When RhTi2S4 (C2/m) is calculated with r2SCAN, the field gradient Vzz (Rh) is 4.18 ×10²¹ V/m², the field gradient's asymmetry (Rh) is 0.69, the field gradient Vzz (Ti) is -1.32 ×10²¹ V/m², the field gradient's asymmetry (Ti) is 0.45, the quadrupole coupling size (Ti) is 7.86 MHz and the highest NQR line (Ti) is 1.65 MHz. When Na2ZnSn3 (Cm, no. 8) is calculated with r2SCAN, the field gradient Vzz (Zn) is 1.04 ×10²¹ V/m², the field gradient's asymmetry (Zn) is 0.40, the quadrupole coupling size (Zn) is 3.07 MHz and the highest NQR line (Zn) is 0.895 MHz. When Au2AgSn (Pmmn, no. 59) is calculated with r2SCAN, the field gradient Vzz (Ag) is -0.60 ×10²¹ V/m², the field gradient Vzz (Sn) is -5.59 ×10²¹ V/m² and the field gradient's asymmetry (Sn) is 0.47. When RbReO4 (rubidium perrhenate) (I41/a, no. 88) is calculated with r2SCAN, the field gradient Vzz (Rb) is -1.58 ×10²¹ V/m², the field gradient's asymmetry (Rb) is 0.00, the quadrupole coupling size (Rb) is 5.11 MHz, the highest NQR line (Rb) is 2.56 MHz, the field gradient Vzz (Re) is 2.76 ×10²¹ V/m² and the field gradient's asymmetry (Re) is 0.00. When CsAgYCl5 (C2/c, no. 15) is calculated with r2SCAN+rVV10, the field gradient Vzz (Y) is 3.02 ×10²¹ V/m² and the field gradient's asymmetry (Y) is 0.72. We ran r2SCAN on Ti4Ta2Au3C3 (C2/c, no. 15) and found that its field gradient Vzz (Ta) is 10.0 ×10²¹ V/m², its quadrupole coupling size (Ta) is 768 MHz and its highest NQR line (Ta) is 164 MHz. We ran r2SCAN on V2Ni9As (P4/mmm, no. 123) and found that its field gradient Vzz (V) is 1.30 ×10²¹ V/m², its field gradient's asymmetry (V) is 0.00, its quadrupole coupling size (V) is 1.63 MHz, its highest NQR line (V) is 0.350 MHz, its field gradient Vzz (As) is 3.67 ×10²¹ V/m² and its field gradient's asymmetry (As) is 0.00. When YSc2Au6 (C2/m) is calculated with r2SCAN, the field gradient Vzz (Y) is -2.23 ×10²¹ V/m², the field gradient's asymmetry (Y) is 0.89, the field gradient Vzz (Sc) is -0.81 ×10²¹ V/m², the field gradient's asymmetry (Sc) is 0.16, the quadrupole coupling size (Sc) is 4.32 MHz and the highest NQR line (Sc) is 0.923 MHz. When VFeZn (I4mm, no. 107) is calculated with r2SCAN, the field gradient Vzz (V) is -0.88 ×10²¹ V/m², the field gradient's asymmetry (V) is 0.00, the quadrupole coupling size (V) is 1.10 MHz, the highest NQR line (V) is 0.236 MHz, the field gradient Vzz (Fe) is -1.46 ×10²¹ V/m² and the field gradient's asymmetry (Fe) is 0.00. We ran r2SCAN on matteuccite (NaHSO4·H2O) and found that its field gradient Vzz (Na) is -1.00 ×10²¹ V/m², its field gradient's asymmetry (Na) is 0.42, its quadrupole coupling size (Na) is 2.52 MHz, its highest NQR line (Na) is 1.30 MHz, its field gradient Vzz (S) is 5.64 ×10²¹ V/m² and its field gradient's asymmetry (S) is 0.12. When Sr4N2BrCl (R-3m) is calculated with r2SCAN, the field gradient Vzz (N) is 1.09 ×10²¹ V/m², the field gradient's asymmetry (N) is 0.00, the quadrupole coupling size (N) is 0.537 MHz, the highest NQR line (N) is 0.403 MHz, the field gradient Vzz (Br) is 7.36 ×10²¹ V/m² and the field gradient's asymmetry (Br) is 0.00. When Cd3Ga2Cl8 (C2/m, no. 12) is calculated with r2SCAN+rVV10, the field gradient Vzz (Ga) is -1.21 ×10²¹ V/m², the field gradient's asymmetry (Ga) is 0.52, the quadrupole coupling size (Ga) is 4.99 MHz and the highest NQR line (Ga) is 2.61 MHz. We ran r2SCAN on KZn4P3 (R-3m, no. 166) and found that its field gradient Vzz (K) is -2.19 ×10²¹ V/m², its field gradient's asymmetry (K) is 0.00, its quadrupole coupling size (K) is 3.19 MHz and its highest NQR line (K) is 1.59 MHz. When PdRhTe (P21/m) is calculated with r2SCAN, the field gradient Vzz (Pd) is -2.78 ×10²¹ V/m², the field gradient's asymmetry (Pd) is 0.10, the quadrupole coupling size (Pd) is 44.3 MHz, the highest NQR line (Pd) is 13.3 MHz, the field gradient Vzz (Rh) is 2.37 ×10²¹ V/m² and the field gradient's asymmetry (Rh) is 0.15. When Y2RhZn (P4/mmm, no. 123) is calculated with r2SCAN, the field gradient Vzz (Y) is -0.42 ×10²¹ V/m², the field gradient Vzz (Rh) is -1.57 ×10²¹ V/m², the field gradient's asymmetry (Rh) is 0.03, the field gradient Vzz (Zn) is 1.41 ×10²¹ V/m² and the field gradient's asymmetry (Zn) is 0.00. We ran r2SCAN on Na4SrSi3O9 (R32, no. 155) and found that its field gradient Vzz (Sr) is -3.36 ×10²¹ V/m², its field gradient's asymmetry (Sr) is 0.00, its quadrupole coupling size (Sr) is 24.8 MHz, its highest NQR line (Sr) is 4.13 MHz, its field gradient Vzz (Si) is -5.57 ×10²¹ V/m² and its field gradient's asymmetry (Si) is 0.55. When CrSnIrO6 (P42nm, no. 102) is calculated with r2SCAN+U, the field gradient Vzz (Cr) is 2.02 ×10²¹ V/m², the quadrupole coupling size (Cr) is 7.32 MHz, the highest NQR line (Cr) is 3.70 MHz, the field gradient Vzz (Sn) is 8.46 ×10²¹ V/m² and the field gradient's asymmetry (Sn) is 0.28. We ran r2SCAN on La3Pt8Cu (R3m, no. 160) and found that its field gradient Vzz (Cu) is -2.54 ×10²¹ V/m², its field gradient's asymmetry (Cu) is 0.00, its quadrupole coupling size (Cu) is 13.5 MHz and its highest NQR line (Cu) is 6.75 MHz. When La8P3Te3S (R-3m, no. 166) is calculated with r2SCAN+rVV10, the field gradient Vzz (P) is 0.36 ×10²¹ V/m², the field gradient's asymmetry (P) is 0.96, the field gradient Vzz (Te) is -1.69 ×10²¹ V/m², the field gradient's asymmetry (Te) is 0.08, the field gradient Vzz (S) is -0.12 ×10²¹ V/m² and the field gradient's asymmetry (S) is 0.00. When Sc4ZrIr5 (P4/mmm, no. 123) is calculated with r2SCAN, the field gradient Vzz (Zr) is -2.10 ×10²¹ V/m², the field gradient's asymmetry (Zr) is 0.00, the quadrupole coupling size (Zr) is 8.92 MHz and the highest NQR line (Zr) is 2.68 MHz. We ran r2SCAN on PbCl2-type barium difluoride and found that its field gradient Vzz (Ba) is -7.57 ×10²¹ V/m², its field gradient's asymmetry (Ba) is 0.78, its quadrupole coupling size (Ba) is 43.2 MHz and its highest NQR line (Ba) is 23.7 MHz. We ran r2SCAN+rVV10 on La3SiTe2 (Immm, no. 71) and found that its field gradient Vzz (Si) is 1.45 ×10²¹ V/m², its field gradient's asymmetry (Si) is 0.56, its field gradient Vzz (Te) is -3.86 ×10²¹ V/m² and its field gradient's asymmetry (Te) is 0.15. We ran r2SCAN on Sc4Ga2Al5 (P2/m, no. 10) and found that its field gradient Vzz (Ga) is 4.03 ×10²¹ V/m², its field gradient's asymmetry (Ga) is 0.43, its quadrupole coupling size (Ga) is 16.6 MHz and its highest NQR line (Ga) is 8.58 MHz. We ran r2SCAN on YOS (Cmce, no. 64) and found that its field gradient Vzz (Y) is 6.56 ×10²¹ V/m², its field gradient's asymmetry (Y) is 0.56, its field gradient Vzz (O) is 1.01 ×10²¹ V/m², its field gradient's asymmetry (O) is 0.87, its quadrupole coupling size (O) is 0.626 MHz and its highest NQR line (O) is 0.169 MHz.